r2SCAN+rVV10 predicts that Ga0.29Ge0.13Se0.58 glass (remark: a learned potential made the glass) has a vibrational contribution to the entropy at 300 K of 4.62 k_B per atom and a zero-point energy (ZPE) of 28.0 meV/atom.

r²SCAN predicts that Ti0.7Ca0.24W0.06 glass (remark: a learned potential made the glass; the alloy has partly unmixed) has a vibrational contribution to the entropy at 300 K of 4.16 k_B per atom and a zero-point energy (ZPE) of 30.5 meV/atom.

r2SCAN+rVV10 gives Si0.68Al0.32O1.84 glass (remark: a learned potential made the glass) a vibrational contribution to the entropy at 300 K of 1.72 k_B per atom and a zero-point energy (ZPE) of 101 meV/atom.

r2SCAN+rVV10 gives amorphous Zr53Sr47 oxynitride with 17% N (remark: a learned potential made the glass) a vibrational contribution to the entropy at 300 K of 2.77 k_B per atom and a zero-point energy (ZPE) of 58.7 meV/atom.

r²SCAN gives Fe0.46Ni0.39B0.15 glass (remark: a learned potential made the glass; some cells are partly ordered) a vibrational contribution to the entropy at 300 K of 3.25 k_B per atom and a zero-point energy (ZPE) of 44.4 meV/atom.

r2SCAN+rVV10 predicts that Sb0.6Se0.3Te0.1 glass (remark: a learned potential made the glass) has a vibrational contribution to the entropy at 300 K of 5.68 k_B per atom and a zero-point energy (ZPE) of 19.4 meV/atom.

r2SCAN+rVV10 predicts that amorphous Al61Mg17Ge14Si8 oxide (remark: a learned potential made the glass) has a vibrational contribution to the entropy at 300 K of 1.73 k_B per atom and a zero-point energy (ZPE) of 88.1 meV/atom.

r²SCAN gives Fe0.65Zr0.15B0.11C0.09 glass (remark: a learned potential made the glass) a vibrational contribution to the entropy at 300 K of 3.15 k_B per atom and a zero-point energy (ZPE) of 47.2 meV/atom.